Computed values

r2SCAN run on SrHgSn2 (space group Cmcm) finished: cell volume = 481.7 Å³, number of formula units Z = 4
PBE+U run on Co2ZrO5 (space group Cmcm) finished: cell volume (Z = 4) = 395.8 Å³
GFN1-xTB (tight binding) run on 3R-MoS2 (space group R3m) (remark: doubtful: it relaxed to a cell whose proportions differ from the given one's by over 8%) finished: cell volume (hexagonal axes) = 160.1 Å³, number of formula units Z = 3
HSEsol run on Mg3Cd8SnTe12 (space group P1) finished: cell volume = 827.0 Å³, number of atoms in the cell = 24
r2SCAN run on MnNi5 (space group Cmmm) finished: cell volume (Z = 2) = 131.5 Å³
r2SCAN+rVV10 run on PbB2O3F2 (space group P31m) finished: cell volume (Z = 1) = 81.76 Å³
HSE06 run on Sr2Ca2Sb2Te (space group I4/mmm) finished: cell volume (14 atoms) = 544.2 Å³
r2SCAN run on GaF3 (space group R-3m) (remark: doubtful: two programs disagree under PBEsol) finished: cell volume (hexagonal axes) = 161.1 Å³, number of formula units Z = 3